First-principles data

According to r2SCAN+U+rVV10, the (001) surface of C4H6MnO6 in P212121 (terminated by H (out of H3O2) over H2O2 (out of H3O2) and MnO) has an onset of empty surface states below the bulk CB edge of 0.30 eV and a scalar surface stress ½ Tr f (positive if tensile) of -0.2 N/m.
At the r2SCAN0 level, Sn2P2S6 in Pc (remark: it relaxed far from the starting structure) shows a theoretical Eg (direct) of 3.82 eV.
According to r²SCAN, K4 O17 Pa3 Si4 in C2/m has a net spin moment with SOC of 0.86 μB per formula unit.
According to r²SCAN, F6 Ge1 K1 Na1 in Pnma (remark: has imaginary modes; without LO-TO splitting) has a highest Γ-point phonon frequency of 660 cm-1.
According to r²SCAN, the (010) surface of Co1 Ni7 Si8 in P-1 (terminated by Ni over Si, Si, Ni, Ni, Si and Ni) has a workfunction of 4.69 eV.
According to PBEsol, Cu3Sc3SiSe8 in P-4 (-1.2% biaxial strain in the (001) plane) has a lowest Γ-point phonon frequency excluding acoustic modes (imaginary reported as negative) of 21.96 cm-1.
At the r²SCAN level, Au9 Ba1 In2 in R-3m shows an unscreened intraband plasma energy of 4.28 eV, a lowest of the three principal unscreened plasma energies of 4.06 eV, a Q_LSP (−ε′/ε″) at 633 nm of 0.40, a solar absorptance of an opaque sample of 33 %, a daylight transmission at 10 nm thickness of 30 % and a width of the hyperbolic region of 0.00 eV.
At the r²SCAN level, the neutral hydrogen interstitial (H_i) in rhodium (Rh) (27 atoms/cell) shows an electronic density of states near the Fermi level (within about 0.4 eV) of 1.327 states/eV per atom.